cubic Mn₂Co₂₁B₆ (Fm-3m)
functional: r²SCAN
bulk modulus: 203 GPa

tetragonal Cs₂CeI₂Br₄ (I4/mmm)
functional: HSE06
calculated band gap Eg: 2.1 eV

rhombohedral Ca₄Pt₂AgAu (R-3m)
functional: r²SCAN
worst-axis ρ0λ: 13.3 ×10⁻¹⁶ Ω m²

tetragonal CeAu₂ZnGe (I4mm)
functional: r²SCAN
net magnetic moment μ: 0.0 μ_B/atom

trigonal Hf₂N₂S (P-3m1), +2.25% uniaxial strain along [0001]
functional: WC
calculated band gap Eg: 0.8 eV

dhcp palladium (P6₃/mmc)
functional: r²SCAN
logarithmic derivative of the magnetic moment with respect to volume: 0.25
incompressibility K: 183 GPa
experimental value: Pd (Fm-3m): bulk modulus 180.8 GPa (300 K)

orthorhombic Sr₂Pd₂Au (Immm)
functional: r²SCAN
bulk modulus B: 66 GPa

orthorhombic V₂Si (Pnma)
functional: r²SCAN
net magnetic moment μ: 0.0 μ_B/atom